[DFT-PBE] CaCdCo2Al8 [#65]: unit-cell volume = 434.6 Å³, number of atoms in the cell = 24
[PET-OMat-S (machine-learned potential)] ordered Cs0.5Rb0.5SnCl3 [#123]: unit cell volume (10 atoms) = 355.1 Å³
[PET-OMAD-S (machine-learned potential)] chalcopyrite AgGaTe2: unit cell volume = 480.1 Å³, number of atoms in the cell = 16, volume per atom = 30.00 Å³
[DFT-PBEsol] Li4Sr4AsP3 [Pm]: volume of the conventional unit cell = 256.9 Å³, number of formula units Z = 1